Computed values

glassy ZrO2–SiO2 (79 mol% ZrO2, 21 mol% SiO2) was studied in r²SCAN with HSE06's shift (remark: a learned potential made the glass), where its theoretical optical gap E_opt from Tauc extrapolation equals 5.328 eV and its refractive index at 633 nm equals 2.062.
glassy (In2O3)0.639(SnO2)0.197(WO3)0.164 was studied in r²SCAN with HSE06's shift (remark: a learned potential made the glass), where its theoretical optical gap E_opt from Tauc extrapolation equals 2.764 eV and its refractive index at 633 nm equals 2.120.
Within r²SCAN with HSE06's shift, glassy (HfO2)0.675(Al2O3)0.227(TiO2)0.098 (remark: a learned potential made the glass) is found to have a theoretical optical gap E_opt from Tauc extrapolation of 4.287 eV and a refractive index at 633 nm of 1.990.
glassy (La2O3)0.55(Al2O3)0.4(Ta2O5)0.05 was studied in r²SCAN with HSE06's shift (remark: a learned potential made the glass), where its theoretical optical gap E_opt from Tauc extrapolation equals 5.383 eV and its refractive index at 633 nm equals 1.933.
Within r²SCAN with HSE06's shift, glassy (Y2O3)0.538(ZrO2)0.292(SiO2)0.169 (remark: a learned potential made the glass) is found to have a theoretical optical gap E_opt from Tauc extrapolation of 5.497 eV and a refractive index at 633 nm of 2.001.
amorphous Ge35Sb24Te29S12 was studied in r²SCAN with HSE06's shift (remark: a learned potential made the glass; this method failed a lab check: Tauc gap, between like materials), where its theoretical optical gap E_opt from Tauc extrapolation equals 0.586 eV.